As measured, GeS (Pnma) has a band gap of 1.6 eV. We ran r2SCAN+D4 on GeS (space group Cmcm) and found that its theoretical band gap is 0.07 eV.

When CrPSeS3 (space group C2/m) (at 300 K) is calculated with r2SCAN+rVV10, the median speed (heat carriers along the best direction) is 2.7 km/s and the median lifetime (heat carriers along the best direction) is 26 ps.

When Zr6GaSn (space group Pm-3) is calculated with r2SCAN, the nearest neighbours (Zr–Zr) is 2.74 Å, the nearest neighbours (Zr–Ga) is 3.10 Å and the nearest neighbours (Zr–Sn) is 3.12 Å.

We ran r2SCAN shifted to the HSE06 gap on orthorhombic La₃O₄Br (space group Cmcm, No. 63) and found that its onset of direct absorption at 1 per μm is 5.77 eV, its theoretical onset above band gap is 0.47 eV, its onset of direct absorption at 10 per μm is 6.19 eV, its direct absorption at 589 nm is 0.00 per μm and its efficiency of an ideal solar cell 0.5 μm thick by direct absorption is 0.0 %.

When KTl3Cr2O8 (space group P-3m1) is calculated with HSE06, the theoretical least direct gap is 3.48 eV, the theoretical band gap with spin-orbit coupling is 3.20 eV and the theoretical least direct gap with spin-orbit coupling is 3.36 eV.

Experimentally, Cr2WO6 (P42/mnm) has an ordered moment of 2.14 μB (for Cr, 4.2 K). When trirutile Cr₂WO₆ is calculated with r2SCAN (remark: not the ground state), the largest spin moment on one atom is 2.540 μB.

When orthorhombic CrGa₄ (space group Pnnm, No. 58) is calculated with PBEsol+DMFT at 600 K with a fixed double counting, the magnetic ions' share of the states at the poorer edge of the gap by DMFT, taken as 0 if there is no gap or a wide band sets it is 0.00 %.

We ran r2SCAN with spin–orbit coupling on monoclinic TaSb₂ (space group C2/m, No. 12) (remark: The undoped crystal's own electrons and holes change the coefficient by 10 μV/K or more up to 10²⁰ per cm³ at 300 K, up to 10²¹ at 600 K and up to 10²¹ at 900 K, and the second set's often at heavier doping and lower temperature too. Those values, of which some even have their sign reversed, hang on the overlap, and on giving electrons and holes the same relaxation time. HSE06 gives these bands no gap) and found that its undoped conductivity over relaxation time (third, 300 K) is 20 ×10¹⁸ per Ω m s, its undoped conductivity over relaxation time (third, 600 K) is 26 ×10¹⁸ per Ω m s and its undoped conductivity over relaxation time (third, 900 K) is 32 ×10¹⁸ per Ω m s.

We ran r2SCAN with HSE06 band edges on Hᵢ in orthorhombic RbHfF₅ (space group Cmce, No. 64) (at the chemical potential limit most favorable to the defect) and found that its formation energy with Fermi level at valence band top (charge +1) is -3.45 eV, its formation energy with Fermi level at valence band top (charge 0) is 3.42 eV and its formation energy with Fermi level at valence band top (charge -1) is 9.10 eV.

When triclinic C₃₆H₃₀Br₂MnO₂P₂ (space group P1, No. 1) is calculated with r2SCAN+rVV10, the mean Bader basin volume (Mn) is 14.0 Å³, the mean Bader basin volume (H) is 6.7 Å³, the mean Bader basin volume (C) is 12.0 Å³, the mean Bader basin volume (P) is 5.0 Å³, the mean Bader basin volume (O) is 17.6 Å³ and the mean Bader basin volume (Br) is 43.7 Å³.

When tetragonal RbK₂I₂ (space group P4/nmm, No. 129) is calculated with rev-vdW-DF2, the net magnetic moment is 0.00 μB/atom.

We ran r2SCAN on hollandite-type BaRu₆O₁₂ (at T = 300 K) and found that its median free path (heat carriers) is 38 nm, its median speed (heat carriers) is 2.5 km/s and its median lifetime (heat carriers) is 14 ps.

When Fm-3m NdSe(100) on Fm-3m TiC(100) is calculated with r2SCAN+rVV10, the work of separation is 1.30 J/m², the shortest distance across is 2.75 Å and the contact potential is -2.07 eV.

When monoclinic TeSe₄ (space group Cc, No. 9) is calculated with HSE06 with spin–orbit coupling, the undoped conductivity over relaxation time (600 K) is 0.00030 ×10¹⁸ per Ω m s and the undoped conductivity over relaxation time (900 K) is 0.016 ×10¹⁸ per Ω m s.

We ran r2SCAN on SrPd2Ge (space group Pnma) and found that its unscreened plasma energy of free electrons is 3.45 eV, its least unscreened plasma energy over polarisations is 2.85 eV, its lowest plasmon is 11.81 eV, its sunlight absorbed by an opaque piece is 48 %, its daylight through a 10 nm film is 28 % and its width of hyperbolic range is 0.00 eV.

When triclinic CsPb₂MnCl₈ (space group P1̄, No. 2) is calculated with r2SCAN+U+rVV10, the distance to the next valence band of its spin is 0.09 eV.